Computed values

Compound  Space group  Method  Isochoric heat capacity (50 K) [J/(mol K)]  Isochoric heat capacity (100 K) [J/(mol K)]  Isochoric heat capacity (200 K) [J/(mol K)]  Isochoric heat capacity (298 K) [J/(mol K)]  Isochoric heat capacity (600 K) [J/(mol K)]  Isochoric heat capacity (1000 K) [J/(mol K)]
Ba2SnTe2S2  No. 11  r2SCAN+rVV10  86.8  130.9  158.9  166.6  172.9  173.6
Mn2FeGe5  No. 118  r²SCAN  48.0  118.4  171.2  185.6  196.0  198.4
LaCeN2  R-3m  r²SCAN  21.2  53.2  82.4  91.2  97.6  98.8
Mn4SiO7  P63  r2SCAN+U  28  88  176  223  274  289
K2NiF4-type Rb2NiF4  -  r2SCAN+U  43.4  95.9  142.8  158.2  170.1  172.9
Cs2PdC2  No. 164  r²SCAN  57.0  77.0  97.0  106.0  115.5  120.0
BeIn2Se4  No. 121  r2SCAN+rVV10  59.5  107.8  146.3  159.6  170.8  172.9
Sc3Ni2Si3  No. 63  r²SCAN  26.4  90.4  156.0  177.6  193.6  197.6
Ba3SrIr2O9  No. 15  r²SCAN  92  171  266  310  356  368
ordered Sc2Te2.5Se0.5  No. 12  r2SCAN+rVV10  50.0  90.5  114.0  119.5  123.5  124.0
CuSeO4 (cupric selenate)  No. 2  r²SCAN  22.2  49.8  87.0  108.6  135.6  144.0
monoclinic SrBiO3  -  r²SCAN  28.0  59.5  94.0  108.0  120.0  123.0
Ag2MnSnTe4  No. 121  r2SCAN+rVV10  102.4  159.2  188.0  193.6  198.4  199.2
CsCl-type YMg  -  r²SCAN  17.0  33.8  44.8  47.4  49.2  49.6
Zr5Sn4  No. 193  r²SCAN  73.8  157.5  203.4  215.1  222.3  223.2
CaVO2  No. 166  r2SCAN+U  4.8  26.4  63.6  80.0  94.4  97.6
EuPdP  No. 194  r²SCAN  29.4  51.6  66.3  70.8  73.8  74.4
Ca2MgMoO6  P21/c  r²SCAN  21  73  151  191  232  243
Na2BaTiO4  No. 121  r²SCAN  36.8  83.2  136.8  162.4  188.0  195.2
W7Mo  R-3m  r²SCAN  44.8  124.8  176.0  188.8  196.8  198.4
murdochite-type Mg6MnO8  -  r2SCAN+U  9  60  194  270  344  363
FeCrV4O12  No. 5  r2SCAN+U  41  126  254  324  407  432
Ba2FeAs2O6  No. 12  r2SCAN+U  64  133  197  228  260  268
Sr2TmRuO6  No. 14  r²SCAN  41  99  169  202  235  244
NaOsO3  No. 62  r²SCAN  12.0  41.5  79.5  97.5  116.0  121.5
CaYSe2F  No. 129  r²SCAN  38.0  79.5  109.0  117.0  122.5  124.0
NaLiSiF6  P312  r²SCAN  27.0  69.3  134.1  170.1  207.0  217.8
MgTiW(PO4)3  No. 9  r2SCAN+U  41  117  227  293  389  423
SrAlTaO5  No. 15  r²SCAN  24.0  60.8  115.2  147.2  182.4  192.8
Cu4CdZnSn2S8  P-42m  r²SCAN  120  227  331  365  390  395
Cs3SbS4 (cesium thioantimonate(V))  No. 62  r2SCAN+rVV10  100.8  144.8  177.6  188.0  196.8  198.4
C6H4CuN5  No. 2  r2SCAN+rVV10  32  70  118  162  266  328